HSE06 run on cadmium indium telluride [I4/m] finished: calculated band gap = 1.32 eV; vs measured: CdIn2Te4 (I-4): band gap = 1.15 eV (293 K, indirect, unpolarized, optical absorption)
HSE06 run on C2 Ge1 Ti4 Zn1 [P-6m2], in the unit cell of Ti4C2GeSn finished: calculated band gap = 0.00 eV
r2SCAN+rVV10 run on ammonia [P2_13] finished: calculated band gap = 5.06 eV
r2SCAN+rVV10 run on Br2 Cs1 Re3 Se4 [P2_1/c] finished: calculated band gap = 1.61 eV